DFT results

We ran r2SCAN meta-GGA on AlB2-type CaGa2 and found that its unit-cell volume is 68.49 Å³, its number of formula units Z is 1 and its volume per atom is 22.83 Å³.
When Sc6MgRu5 (Immm, #71) is calculated with r2SCAN meta-GGA, the unit-cell volume (Z = 2) is 408.7 Å³.
When Al2InGa3N6 (C2/m, #12) is calculated with PET-OMat-S (machine-learned potential), the unit-cell volume is 238.1 Å³, the number of atoms in the cell is 24 and the volume per atom is 9.920 Å³.
When PtCo7Si4 (Pmm2, #25) is calculated with DFT (PBEsol), the unit-cell volume is 131.4 Å³, the number of atoms in the cell is 12 and the volume per atom is 10.95 Å³.
When Cd6Se5Te (P-3m1, #164) is calculated with PET-OMAD-S (machine-learned potential), the unit-cell volume is 276.9 Å³ and the number of formula units Z is 1.
We ran EAM (force field) on theta-Al2Cu and found that its unit-cell volume (12 atoms) is 176.6 Å³ and its volume per atom is 14.72 Å³.
When W3FeS4 (P-1, #2) is calculated with MACE-MPA-0 (machine-learned potential), the unit-cell volume (16 atoms) is 265.4 Å³.
When SeOBr2 (selenium oxydibromide) (P-1, #2) is calculated with HSE06+D3, the unit-cell volume (8 atoms) is 219.0 Å³.
We ran Stillinger-Weber (force field) on hexagonal cadmium(II) telluride and found that its unit-cell volume (Z = 2) is 135.9 Å³.
When orthorhombic PdS2 (Pbca) is calculated with rev-vdW-DF2, the unit-cell volume (12 atoms) is 226.8 Å³ and the volume per atom is 18.90 Å³.
When Li3Ge4Br11 (C2, #5) is calculated with r2SCAN+D4, the unit-cell volume (Z = 2) is 1012 Å³.
When LaSc2GaN4 (I-42m, #121) is calculated with r2SCAN meta-GGA, the unit-cell volume (Z = 2) is 230.9 Å³ and the volume per atom is 14.43 Å³.
We ran r2SCAN meta-GGA on ScCoH6 (R-3m, #166) and found that its unit-cell volume (hexagonal axes, 24 atoms) is 154.3 Å³.
We ran RPBE on NbN (niobium(III) nitride) (Fm-3m, #225) and found that its unit-cell volume (Z = 4) is 86.94 Å³.
We ran BEEF-vdW on MoPd4Ag (Pmmm) and found that its unit-cell volume (6 atoms) is 95.89 Å³ and its volume per atom is 15.98 Å³.
We ran r2SCAN meta-GGA on RbO3Cl (R3m, #160) and found that its unit-cell volume (hexagonal axes) is 256.8 Å³, its number of atoms in the cell is 15 and its volume per atom is 17.12 Å³.